MACE-MPA-0 (machine-learned potential) run on low-temperature orthorhombic NaCN in Pmmn, No. 59 finished: unit cell volume = 96.98 Å³, number of formula units Z = 2
DFT (r2SCAN) run on TmAg4Al in P6_3mc, No. 186 finished: cell volume V = 221.8 Å³, number of atoms in the cell = 12